Simulation summary

[HSE06+BSE] C₈H₁₄O₄ (space group No. 1), -1% equibiaxial strain in (010): binding energy Eb of the lowest-energy direct exciton = 4.048 eV, EX (lowest bright state) = 5.943 eV, real part of the complex refractive index at 589 nm with excitonic effects = 1.653
[G0W0+BSE] AgBC₄P₄ (space group No. 215): binding energy Eb of the lowest-energy direct exciton = 1.650 eV, EX (lowest bright state) = 4.295 eV, energy at which optical absorption first reaches 10 per micrometre = 4.190 eV, R(589 nm) = 9.608 %, refractive index at 589 nm = 1.898
[HSE06+BSE] BaB₂ZrO₆ (space group No. 148): binding energy Eb of the lowest-energy direct exciton = 1.029 eV, EX (lowest bright state) = 5.424 eV, real part of the complex refractive index at 589 nm with excitonic effects = 1.921
[G0W0+BSE] C₁₀H₁₀Cl₂CdN₆O₂ (space group No. 2): binding energy Eb of the lowest-energy direct exciton = 2.213 eV, real part of the complex refractive index at 589 nm with excitonic effects = 1.779
[HSE06+BSE] C₃H₃BrO₂ (space group No. 36), at 3 gigapascals: binding energy Eb of the lowest-energy direct exciton = 1.636 eV, EX (lowest bright state) = 3.219 eV, energy at which optical absorption first reaches 10 per micrometre = 3.081 eV
[HSE06+BSE] Cs2ZnCl4 (space group I4/mmm): binding energy Eb of the lowest-energy direct exciton = 0.886 eV, EX (lowest bright state) = 4.175 eV, real part of the complex refractive index at 589 nm with excitonic effects = 1.857 [measured: Cs2ZnCl4 (Pnma): refractive index = 1.589 (at 589 nm, least principal value)]
[HSE06+BSE] Sr2Rh, (111) film, about 8 Å thick, with Na for the outermost Sr: binding energy Eb of the lowest-energy direct exciton = 0.283 eV
[HSE06+BSE] C4H10 (space group P21/c), at 4 GPa: binding energy Eb of the lowest-energy direct exciton = 1.600 eV, EX (lowest bright state) = 8.086 eV, real part of the complex refractive index at 589 nm with excitonic effects = 1.729
[HSE06+BSE] CCl2F2 (space group Fdd2), at 1 GPa: binding energy Eb of the lowest-energy direct exciton = 3.344 eV, real part of the complex refractive index at 589 nm with excitonic effects = 1.635
[HSE06+BSE] Hf₂CN₄ (space group No. 164), +2% equibiaxial strain in (0001): binding energy Eb of the lowest-energy direct exciton = 0.348 eV, real part of the complex refractive index at 589 nm with excitonic effects = 2.544
[HSE06+BSE] delafossite AlCuO₂ (space group No. 166), uniaxial strain ε = +2% along [0001]: binding energy Eb of the lowest-energy direct exciton = 0.731 eV, EX (lowest bright state) = 3.587 eV, real part of the complex refractive index at 589 nm with excitonic effects = 2.474
[HSE06+BSE] Mg2Sc2O5 (space group P63/mmc): binding energy Eb of the lowest-energy direct exciton = 0.781 eV, real part of the complex refractive index at 589 nm with excitonic effects = 1.911
[HSE06+BSE] BaCO₃ (space group No. 160): binding energy Eb of the lowest-energy direct exciton = 2.115 eV, real part of the complex refractive index at 589 nm with excitonic effects = 1.784 [measured: BaCO3 (witherite, Pnma): refractive index = 1.6 (powder, pigment, direction-averaged)]
[HSE06+BSE] Y2TaNbO8 (space group I-4), 1 + 1 superlattice: binding energy Eb of the lowest-energy direct exciton = 1.047 eV, R(589 nm) = 13.81 %, refractive index at 589 nm = 2.183
[G0W0+BSE] AuRb₂H₅ (space group No. 107), +3.6% equibiaxial strain in (001): binding energy Eb of the lowest-energy direct exciton = 1.493 eV, EX (lowest bright state) = 3.059 eV
[G0W0+BSE] γ-PbGe₄O₉, uniaxial strain ε = +1.2% along [100]: binding energy Eb of the lowest-energy direct exciton = 0.832 eV, EX (lowest bright state) = 4.691 eV, real part of the complex refractive index at 589 nm with excitonic effects = 2.051 [measured: unstrained PbGe4O9 (otjisumeite): refractive index = 1.92 (single crystal, at 589 nm, least principal value)]